First-principles data

rhombohedral YB in #166 by DFT-r2SCAN → minimum optical phonon frequency ω<sub>min</sub> at the Γ point (imaginary modes negative) 133.8 1/cm
orthorhombic Ba<sub>3</sub>CaTe<sub>4</sub> in #65, (001) plane strained biaxially by -1% by DFT-PBEsol → average volume per atom 38.7 Å³/atom
Cs2GeSe3 in C2/m by r2SCAN+rVV10 → G-modulus 7 GPa, E-modulus 17 GPa
orthorhombic RbLiO in #62 by DFT-HSE06 (remark: doubtful: it includes the strain energy of another functional's geometry) → E<sub>form</sub> -1.38 eV atom⁻¹
tetragonal SrMoSe<sub>4</sub> in #88 by DFT-r2SCAN (remark: doubtful) → ε<sub>∞</sub> (isotropic average) 7.875, n<sub>∞</sub> (orientational average) 2.806
triclinic AgPdO(PO<sub>4</sub>) in #2 by DFT-r2SCAN → maximum integrated spin magnetization within an atomic sphere 0.72 μ_B
orthorhombic LiB<sub>13</sub>C<sub>2</sub>(011) surface in #74, terminated by Li over 2 B by DFT-r2SCAN → workfunction 4.89 eV
YPd7Ge2 in I4/mmm by DFT-r2SCAN → interband contribution to ε<sub>2</sub> at 0.5 eV 54, interband contribution to ε<sub>2</sub> at 0.75 eV 34, interband contribution to ε<sub>2</sub> at 1 eV 18, interband contribution to ε<sub>2</sub> at 1.25 eV 15, interband contribution to ε<sub>2</sub> at 1.5 eV 20, interband contribution to ε<sub>2</sub> at 2 eV 24
Ba3Pt2Sn7 in Cmmm by DFT-r2SCAN → calculated E<sub>g</sub> (with SOC) 0.00 eV
C10H7BF2 in P21/c by r2SCAN+rVV10 shifted to the HSE06 gap → refractive index at 589 nm at 3° to the c axis 1.54, refractive index n for 589 nm light polarised nearly normal to the b–c plane 2.07, real part of the refractive index for E ∥ b at 589 nm 2.15
monoclinic Pu<sub>3</sub>Au<sub>4</sub>Zn<sub>2</sub> in #12 by DFT-r2SCAN → magnetization M 0.00 μB per atom
Be2Cd3SSe4 in Imm2 by DFT-r2SCAN → θ<sub>D</sub> from the mean sound velocity 261.2 K
orthorhombic MgPtO<sub>2</sub> in #65 by DFT-r2SCAN → hyperbolic bandwidth 1.86 eV, ⟨ε<sub>2</sub>^inter⟩ (800–2500 nm) 8.1
tetragonal V<sub>3</sub>MoC<sub>4</sub> in #123, with the lattice vectors of V<sub>3</sub>CrC<sub>4</sub> by DFT-r2SCAN → nearest-neighbor distance averaged over all atoms 2.020 Å, average distance from the Mo site to its 6 nearest neighbors 2.080 Å
triclinic NiSnSb<sub>2</sub>S<sub>6</sub> in #2 by r2SCAN+rVV10 → average volume per atom 22.6 Å³/atom
SnS2 in C2/m, Bi substituting for S, 1 in 24 by DFT (LDA) (remark: doubtful: it includes the strain energy of another functional's geometry) → substitutional energy 1.47 eV